Computed values

Fe4CoPt3 [I4/mmm] by EAM (force field) -> unit cell volume (16 atoms) 197.8 Å³
double perovskite lanthanum zinc titanate by MACE-MPA-0 (machine-learned potential) -> unit cell volume (Z = 2) 254.0 Å³
NiIr5 [No. 123] by PET-OMat-S (machine-learned potential) -> unit cell volume 83.55 Å³, number of formula units Z 1
ordered Ba2.5Sr0.5Lu2O5Te [No. 107] by r²SCAN -> unit cell volume 886.0 Å³, number of atoms in the cell 44
Pb4Cd2Se3Te3 [Cm] by PBEsol -> unit cell volume 687.7 Å³, number of formula units Z 2
β-divanadium nitride by GFN1-xTB (tight binding) -> unit cell volume 93.22 Å³, number of atoms in the cell 9, volume per atom 10.36 Å³
AlRh5Sc2B2 [No. 127] by r²SCAN -> unit cell volume 261.6 Å³, number of formula units Z 2, volume per atom 13.08 Å³
Ge2Sb2S5 [No. 8] by r²SCAN -> unit cell volume (Z = 2) 431.9 Å³
AlTaO4 [Cmmm] by PET-OMAD-S (machine-learned potential) -> unit cell volume 123.9 Å³, number of atoms in the cell 12, volume per atom 10.32 Å³
Bi3PtSr3 [No. 12] by r²SCAN+rVV10 -> unit cell volume 891.2 Å³, number of formula units Z 4, volume per atom 31.83 Å³
SnHfMg2O6 [No. 146] by r²SCAN -> unit cell volume (hexagonal axes) 337.5 Å³, number of formula units Z 3, volume per atom 11.25 Å³
CuTa [No. 129] by PET-OMat-S (machine-learned potential) -> unit cell volume 61.37 Å³, number of formula units Z 2
Ba2Pd4Bi3As [P-4m2] by r²SCAN+rVV10 -> unit cell volume (Z = 1) 248.4 Å³, volume per atom 24.84 Å³
Sn2Be2As3P [No. 5] by r²SCAN+rVV10 -> unit cell volume 342.4 Å³, number of formula units Z 2, volume per atom 21.40 Å³
BaZnO2 (barium zinc oxide) [No. 166] by r²SCAN -> unit cell volume (hexagonal axes, Z = 3) 267.0 Å³
Ga4P2NAs [No. 6] by GFN1-xTB (tight binding) -> unit cell volume (8 atoms) 161.4 Å³
PaB2C [R-3m] by r²SCAN -> unit cell volume (hexagonal axes, Z = 9) 411.5 Å³
B3AlN4 [No. 38] by PBEsol -> unit cell volume 112.3 Å³, number of atoms in the cell 16
Pt7LuCa2P3 [No. 119] by PBEsol -> unit cell volume (26 atoms) 442.6 Å³
SrSO3 (strontium sulphite) [No. 11] by r²SCAN -> unit cell volume (Z = 2) 141.4 Å³, volume per atom 14.14 Å³
La3Al3Ga [Imm2] by PET-MAD-S 1.6 (machine-learned potential) (remark: doubtful: it relaxed to a cell whose proportions differ from the given one's by over 8%) -> unit cell volume (14 atoms) 375.1 Å³, volume per atom 26.79 Å³
SmCrO3 (samarium orthochromite) [No. 62] by LDA -> unit cell volume 213.2 Å³, number of formula units Z 4
SnCu3 [No. 139] by HSE06 -> unit cell volume (8 atoms) 115.5 Å³, volume per atom 14.44 Å³
NdAlO3 (neodymium aluminum oxide) [No. 167] by LDA -> unit cell volume (hexagonal axes, Z = 6) 307.2 Å³